Q: What does DFT (PBEsol) give for Cd3HgS2Se2 (space group P3m1)?
A: The lowest optical phonon at the zone centre (negative if imaginary) is 22.36 cm⁻¹, the mean lattice thermal conductivity at 300 K is 1.944 W/(m K), the lattice thermal conductivity across the c axis at 300 K is 2.279 W/(m K), the lattice thermal conductivity along the c axis at 300 K is 1.276 W/(m K) and the mean lattice thermal conductivity at 300 K with a single isotope of each element is 1.979 W/(m K).